Calculated properties

We ran r2SCAN on orthorhombic ZrMnFe in Cmcm and found that its unit cell volume is 367.0 Å³ and its number of formula units Z is 8.

We ran r2SCAN on tetragonal Ca4PdAg in P4/mcc and found that its unit cell volume is 352.4 Å³ and its number of formula units Z is 2.

We ran r2SCAN+U on triclinic InMoO3 in P-1 and found that its volume of the unit cell (20 atoms) is 267.2 Å³.

We ran r2SCAN on hexagonal YRhSn in P-62m and found that its unit cell volume (Z = 3) is 188.5 Å³.